LiAu3ZrTe4 [P-43m, no. 215] / r2SCAN+rVV10 / energy offset between the first and second valence bands: 0.00 eV
Zn4In2O7 [P63/mmc] / r2SCAN / shortest Zn–O bond length: 1.95 Å / shortest In–O bond length: 1.96 Å
ZrTaCr [Imma] / r2SCAN+SOC / MAE per unit volume: 5.68 MJ/m³ / anisotropy energy E_ani: 2.0 meV per magnetic atom
Ta2Mo2CN [Imm2, no. 44] / optB88-vdW / DOS within ~0.2 eV of E_F: 0.460 states/eV per atom
Nb3SeI6Br [P3m1, no. 156] / r2SCAN+rVV10 / distance to the convex hull: 18 meV/atom / atomization energy per atom: 3.80 eV per atom / mass per unit volume: 5.91 g/cm3 / ΔH_f (incl. SOC): -0.771 eV per atom
Ba2TiOF6 [Cc, no. 9], p-type transport / r2SCAN+SOC / highest power factor normalised by the relaxation time at 300 K: 15 ×10¹⁰ W/(m K² s) / highest power factor normalised by the relaxation time at 600 K: 13 ×10¹⁰ W/(m K² s) / highest power factor normalised by the relaxation time at 900 K: 11 ×10¹⁰ W/(m K² s)
Mg6Ga3Si2Ge [C2, no. 5] / BEEF-vdW / volume per atom: 19.9 Å³ per atom
YPu3Te4 [Cmmm, no. 65] / r2SCAN+rVV10 / main component V_zz of the EFG tensor at Y: -0.59 ×10²¹ V/m² / EFG asymmetry parameter η at the Y site: 0.60
WPtNi [I4mm, no. 107] / vdW-DF3-opt1 / calculated band gap: 0.00 eV
HfPd6Pt [P4/mmm, no. 123] / r2SCAN (remark: metallic, and in good metals electrons carry most of the heat) / bulk-to-shear modulus ratio: 3.00 / longitudinal sound velocity: 4.58 km/s / transverse speed of sound: 2.20 km/s / average acoustic velocity: 2.47 km/s / Debye temperature (Θ_D): 295 K / minimum lattice thermal conductivity: 0.81 W/m-K
Nb3SBr7 [P3m1] / r2SCAN+rVV10 / maximum phonon frequency: 439 cm⁻¹ / highest zone-center longitudinal optical phonon frequency: 438 cm⁻¹ / centroid of the phonon DOS: 171 cm⁻¹ / T_D derived from the average phonon frequency: 328 K / largest phonon band gap: 81 cm⁻¹ / ZPVE: 31.8 meV/atom
Cu2InAlTe4 [I-4, no. 82], nitrogen atom occupying a tellurium lattice site / r2SCAN+rVV10 with HSE06 band edges / acceptor ionization energy (-/0): 0.05 eV / (-/0) charge transition level below the CBM: 1.50 eV